DFT results

Compound & Space group & Functional & States at the Fermi level [per eV per atom] \\
\hline
MoAs & P$\bar{6}$m2 & r2SCAN & 0.42 \\
MgPd2Al & P4/mmm & r2SCAN & 0.35 \\
Fr$_2$NaCdF$_6$ & Fm$\bar{3}$m & r2SCAN & 0.67 \\
HfTiCoRh & F$\bar{4}$3m & r2SCAN & 0.64 \\
Nb$_2$GaB & P6$_3$/mmc & r2SCAN & 0.24 \\
In$_2$Rh$_3$O$_8$ & C2/m & r2SCAN & 0.35 \\
NiSe$_4$ & P2$_1$/c & r2SCAN+rVV10 & 0.50 \\
La$_4$MgGe$_2$ & Cc & r2SCAN & 0.76 \\